crystal	space group	system	functional	remark	r2SCAN+U+rVV10 mean lattice thermal conductivity κl at 300 K [W/mK]	r2SCAN+U BTE phonon thermal conductivity κph in the direction of poorest heat conduction at 300 K [W/mK]	lattice thermal conductivity anisotropy κ_max/κ_min at 300 K (r2SCAN+U, BTE)
NiAl2O4	Imma	temperature: 300	Boltzmann equation in r2SCAN+U+rVV10	without scattering by spins	40.4	39.45	1.04